crystal & symmetry & functional & result \\
\hline
Ru2CrAl & P4/mmm & r2SCAN with spin–orbit coupling & magnetic anisotropy energy density 1.58 MJ/m³; magnetic anisotropy ΔE 0.52 meV per magnetic atom \\
Fe6Rh5Pd intermetallic & Immm, No. 71 & r2SCAN with spin–orbit coupling & magnetic anisotropy energy density 0.11 MJ/m³; magnetic anisotropy ΔE 0.019 meV per magnetic atom; magnetocrystalline anisotropy field μ₀H_A 0.15 T; hardness parameter κ 0.20; upper limit of the energy product 205 kJ/m³; spin magnetisation 1.83 T \\